Calculated properties

DFT (r2SCAN) predicts that Bi2CuScS5 (Cmc21) has an energy difference ΔE (non-polar reference minus polar structure) of 121 meV/atom.
DFT (r2SCAN) predicts that γ-manganese tetraphosphide has an energy difference ΔE (non-polar reference minus polar structure) of 66.5 meV/atom.